At the r2SCAN+rVV10 level, AsP [P$\bar{3}$m1, no. 164] shows a lightness in the CIE L*a*b* color space of 65, a CIELAB a* of 1, a CIELAB b* (+ yellow, − blue) of -2 and a chroma in the CIE L*a*b* colour space of 3.
According to r2SCAN+rVV10, Sc2BiTe [R3m] has a lightness in the CIE L*a*b* color space of 69, a CIELAB a* of 1, a CIELAB b* (+ yellow, − blue) of 3 and a chroma in the CIE L*a*b* colour space of 3.
At the DFT (r2SCAN) level, Cu5Au7Sn [Imm2] shows a lightness in the CIE L*a*b* color space of 85, a CIELAB a* of 2, a CIELAB b* (+ yellow, − blue) of 4 and a chroma in the CIE L*a*b* colour space of 4.
According to DFT (r2SCAN), intermetallic Sc$_5$Co$_4$Ni [P4/mmm, no. 123] has a lightness in the CIE L*a*b* color space of 72, a CIELAB a* of 0.00, a CIELAB b* (+ yellow, − blue) of -6 and a chroma in the CIE L*a*b* colour space of 6.
According to DFT (r2SCAN), intermetallic Zr$_2$CuAg [Pmma, no. 51] has a lightness in the CIE L*a*b* color space of 80, a CIELAB a* of 1, a CIELAB b* (+ yellow, − blue) of -5 and a chroma in the CIE L*a*b* colour space of 5.
According to DFT (r2SCAN), intermetallic HfTi$_3$Al$_3$ [P6$_3$/m, no. 176] has a lightness in the CIE L*a*b* color space of 78, a CIELAB a* of 1, a CIELAB b* (+ yellow, − blue) of -2 and a chroma in the CIE L*a*b* colour space of 2.
According to r2SCAN+rVV10, BaSrBi [F-43m] has a lightness in the CIE L*a*b* color space of 58, a CIELAB a* of 1, a CIELAB b* (+ yellow, − blue) of -13 and a chroma in the CIE L*a*b* colour space of 13.
At the r2SCAN+rVV10 level, Y$_8$PtTe$_4$Se$_3$ [R$\bar{3}$m, no. 166] shows a lightness in the CIE L*a*b* color space of 60, a CIELAB a* of 3, a CIELAB b* (+ yellow, − blue) of 8 and a chroma in the CIE L*a*b* colour space of 8.
At the r2SCAN+rVV10 level, SiSe [C2, no. 5] shows a lightness in the CIE L*a*b* color space of 55, a CIELAB a* of 0.00, a CIELAB b* (+ yellow, − blue) of -1 and a chroma in the CIE L*a*b* colour space of 1.
At the DFT (r2SCAN) level, intermetallic Ti$_5$NbGa$_4$ [P4/mmm, no. 123] shows a lightness in the CIE L*a*b* color space of 79, a CIELAB a* of 1, a CIELAB b* (+ yellow, − blue) of 3 and a chroma in the CIE L*a*b* colour space of 3.
According to DFT (r2SCAN), intermetallic MoCrRh$_6$ [P4/mmm, no. 123] has a lightness in the CIE L*a*b* color space of 88, a CIELAB a* of 2, a CIELAB b* (+ yellow, − blue) of 0.00 and a chroma in the CIE L*a*b* colour space of 2.
At the DFT (r2SCAN) level, intermetallic Ba$_2$In$_2$Al [C2/m, no. 12] shows a lightness in the CIE L*a*b* color space of 75, a CIELAB a* of -2, a CIELAB b* (+ yellow, − blue) of 0.00 and a chroma in the CIE L*a*b* colour space of 2.
At the DFT (r2SCAN) level, intermetallic ScRhPtCu [Pmmm, no. 47] shows a lightness in the CIE L*a*b* color space of 80, a CIELAB a* of 1, a CIELAB b* (+ yellow, − blue) of -1 and a chroma in the CIE L*a*b* colour space of 2.
According to DFT (r2SCAN), Ta2Zn3Al3 [Pmmm] has a lightness in the CIE L*a*b* color space of 74, a CIELAB a* of -1, a CIELAB b* (+ yellow, − blue) of -1 and a chroma in the CIE L*a*b* colour space of 1.
At the DFT (r2SCAN) level, Ag3In5 [P63/mcm] shows a lightness in the CIE L*a*b* color space of 94, a CIELAB a* of 0.00, a CIELAB b* (+ yellow, − blue) of 0.00 and a chroma in the CIE L*a*b* colour space of 0.00.
According to DFT (r2SCAN), Fe2Zn [I41/amd] has a lightness in the CIE L*a*b* color space of 83, a CIELAB a* of 0.00, a CIELAB b* (+ yellow, − blue) of 6 and a chroma in the CIE L*a*b* colour space of 6.
At the DFT (r2SCAN) level, strontium lanthanum palladium phosphide (SrLaPd$_2$P$_2$) [P$\bar{3}$m1, no. 164] shows a lightness in the CIE L*a*b* color space of 67, a CIELAB a* of -4, a CIELAB b* (+ yellow, − blue) of 5 and a chroma in the CIE L*a*b* colour space of 7.
At the DFT (r2SCAN) level, MAX-phase Cr$_2$GaN shows a lightness in the CIE L*a*b* color space of 75, a CIELAB a* of 3, a CIELAB b* (+ yellow, − blue) of 2 and a chroma in the CIE L*a*b* colour space of 4.
At the r2SCAN+rVV10 level, intermetallic CaNi [P6$_3$/mmc, no. 194] shows a lightness in the CIE L*a*b* color space of 71, a CIELAB a* of 2, a CIELAB b* (+ yellow, − blue) of -6 and a chroma in the CIE L*a*b* colour space of 6.
According to DFT (r2SCAN), intermetallic VNi$_4$Zn [C2/m, no. 12] has a lightness in the CIE L*a*b* color space of 85, a CIELAB a* of -1, a CIELAB b* (+ yellow, − blue) of 1 and a chroma in the CIE L*a*b* colour space of 1.
At the DFT (r2SCAN) level, Ti10Sb7 [P-31m] shows a lightness in the CIE L*a*b* color space of 73, a CIELAB a* of 1, a CIELAB b* (+ yellow, − blue) of 6 and a chroma in the CIE L*a*b* colour space of 6.
According to DFT (r2SCAN), Ti3Cu3O [Fd-3m] has a lightness in the CIE L*a*b* color space of 77, a CIELAB a* of 0.00, a CIELAB b* (+ yellow, − blue) of 2 and a chroma in the CIE L*a*b* colour space of 2.
According to DFT (r2SCAN), intermetallic Mg$_3$Al [I4/mmm, no. 139] has a lightness in the CIE L*a*b* color space of 95, a CIELAB a* of 0.00, a CIELAB b* (+ yellow, − blue) of 0.00 and a chroma in the CIE L*a*b* colour space of 0.00.
According to DFT (r2SCAN), calcium zirconium iridium germanide (Ca$_2$ZrIr$_4$Ge$_3$) [P$\bar{4}$m2, no. 115] has a lightness in the CIE L*a*b* color space of 72, a CIELAB a* of 7, a CIELAB b* (+ yellow, − blue) of -1 and a chroma in the CIE L*a*b* colour space of 7.